wurtsalt ZnZrN2 by HSE => calculated band-gap energy 3.25 eV
K2Pt4SeS5 (Cm), at the lattice parameters of Rb2Pt4SeS5 by evGW0@r2SCAN => calculated band-gap energy 2.28 eV
TiS5 (Cmcm) by r2SCAN+D4 => calculated band-gap energy 0.00 eV
(110)-oriented NbCr surface (Pm-3m), 8.7 Å thin film by HSE => calculated band-gap energy 0.00 eV
Mg5SSeTe3 (R3m), -1.2% uniaxial strain along [1-100] by r²SCAN => calculated band-gap energy 2.21 eV
PdSiS3 (Pmma) by HSE => calculated band-gap energy 2.07 eV
pyrochlore Ca2Sb2O7 by GW (G₀W₀@r2SCAN) => calculated band-gap energy 2.22 eV; vs experiment: Ca2Sb2O7 (weberite, Imma): band gap = 3.9 eV
RbNa2SbSeS3 (Cm), on the lattice of CsNa2SbSeS3 by evGW@r2SCAN => calculated band-gap energy 4.73 eV